1. Cu2SiS2Se (space group Imm2, No. 44): PBEsol (remark: without LO-TO splitting) highest-frequency Γ mode without LO–TO splitting 531 cm⁻¹
2. Rb2KAu3Bi2 (space group R-3m): PBEsol (remark: doubtful) ⟨ε∞⟩ 11.66, long-wavelength refractive index n∞ averaged over polarisation directions 3.415
3. Ba2SnIn (space group Cm, No. 8), -1.5% strain applied along the [100] axis: PBEsol (remark: doubtful: it relaxed to a cell whose proportions differ from the given one's by over 8%) atomic volume 44.1 Å^3/atom
4. Na2Mg2(SO4)3 (space group C2/c): r2SCAN atomic volume 12.5 Å^3/atom
5. BaSbO(BO3) (space group Pnma, No. 62): r2SCAN with spin–orbit coupling magnitude of the valence-band spin splitting 0.00 meV, valence-band spin-splitting constant 0.00 eV Å, conduction-band spin splitting 0.00 meV, conduction-band spin-splitting coefficient α 0.00 eV Å
6. Ba7Ag4Au (space group Cm): r2SCAN E_form -0.26 eV per atom
7. CsMnN2 (space group Cmce, No. 64): r2SCAN mean Mn spin magnetic moment including the spin polarization it induces 1.01 μ_B
8. Sr2NAt (space group R-3m, No. 166): r2SCAN+rVV10 mean atoms-in-molecules (AIM) basin volume for Sr 19.8 Å3, mean atoms-in-molecules (AIM) basin volume for N 24.4 Å3, mean atoms-in-molecules (AIM) basin volume for At 46.6 Å3
9. Y4Sn2Sb (space group I-42d): r2SCAN bulk modulus K 65 GPa
10. TmRuF7 (space group P2_1/m, No. 11): r2SCAN maximum sphere-projected spin moment ms without 4f moments 1.13 μ_B
11. Y3MnGaS7(11-20) surface (space group P6_3, No. 173), Y-terminated, with YS2 beneath: r2SCAN outward relaxation of surface Y atoms relative to the slab center -0.48 Å
12. Lu5In3 (space group P6_3/mcm, No. 193): PBEsol unit-cell edge length a 8.746 Å, cell parameter along the c axis 6.271 Å
13. KNa2As (space group Pmmn): PET-OMat-S (machine-learned potential) atomic volume 30.7 Å^3/atom
14. BaNb8O14 (space group Pbam), at 300 K: r2SCAN heat-carrier mean free path (median) 68 nm, median group velocity of heat-carrying phonons 3.6 km s⁻¹, median lifetime of the phonons responsible for heat conduction 18 ps
15. hexagonal Ti(0001)/tetragonal TiAlN2(001) [rock salt (100)] stack: r2SCAN+rVV10 W_sep 3.79 J/m2, shortest film–substrate distance 2.19 Å, work function of Ti minus that of TiAlN2 3.02 eV
16. Ti2CuZn3 (space group Pmm2): r2SCAN mean net atomic charge of Ti from Bader analysis 1.24 e, mean net atomic charge of Cu from Bader analysis -0.75 e, mean net atomic charge of Zn from Bader analysis -0.58 e